DFT results

* EuNiAl4 [#11]: PBE+U magnetic moment per formula unit 0.00 μB
* Ir3Co4Ag [#8]: r2SCAN (remark: another spin order may be lower) total spin moment 8.81 μB per formula unit
* Sr2FeAgO6 [R-3]: MS-PBEl (remark: another spin order may be lower) total spin moment 3.47 μB/formula unit
* BaSrCeSnO6 [#216]: r2SCAN magnetic moment 0.00 μB/formula unit
* VMo2Se2S4 [#156]: r²SCAN+rVV10 total magnetization per formula unit 1.00 μ_B
* YAsSe [Pnma]: r2SCAN total magnetic moment per formula unit 0.00 μB
* SrFe2O4·H2O [#8]: r²SCAN+rVV10 total magnetic moment per formula unit 0.00 μB
* Gd3Pd6Si4 [#65]: r2SCAN (remark: the magnetic order is undecided) magnetic moment 0.00 μB/formula unit
* Ba2AcUO6 [P21/c]: r²SCAN+U net magnetic moment 1.0 μB/formula unit
* nickel selenate (NiSeO4) [#63]: r²SCAN+U+rVV10 total spin moment per formula unit 0.00 μB
* NaSi2P3 [#36]: HSE06 total spin moment 0.00 μB per formula unit
* YZrFe6B4 [#47]: r2SCAN total magnetic moment per formula unit 9.19 μB
* ScZrTi2P2 [I4mm]: r2SCAN magnetic moment 0.00 μB/formula unit
* BaGdCuO2(BO3) [#100]: r2SCAN (remark: the magnetic order is undecided) magnetic moment 0.00 μB/formula unit
* Ba2CdAs2 [#36]: HSE06 net moment 0.00 μB/formula unit
* Fe3Sn [#225]: PBEsol magnetic moment 6.12 μB/formula unit